r²SCAN gives CeNi2Al5 [Immm] a ΔH_f of -0.62 eV per atom. PET-OMAD-S (machine-learned potential) gives Sc3BPb [Pm-3m] a ΔH_f of -0.55 eV per atom. r²SCAN gives FrUTaO₆ [#74] (NSP calculation) a ΔH_f of -3.08 eV per atom. vdW-DF-cx gives Sr₂CuO₃ [#71] a ΔH_f of -2.24 eV per atom. r²SCAN predicts that WIrPt [#62] has a ΔH_f of -0.30 eV per atom. r²SCAN predicts that CsPaB₂O₆ [#31] has a ΔH_f of -3.00 eV per atom. r²SCAN predicts that NbNiB₂ [#62] has a ΔH_f of -0.67 eV per atom. HSE06 gives ordered SrHf₀.₅Zr₀.₅O₃ [#87] a ΔH_f of -3.43 eV per atom. r2SCAN+rVV10 gives RbRhOF4 [C2/m] a ΔH_f of -1.93 eV per atom. r²SCAN predicts that KMgP [#129] has a ΔH_f of -0.81 eV per atom. PBE predicts that ordered MoAs₀.₅P₀.₅ [#187] has a ΔH_f of -0.46 eV per atom. PBE predicts that LiGa2 [P6/mmm] has a ΔH_f of -0.23 eV per atom.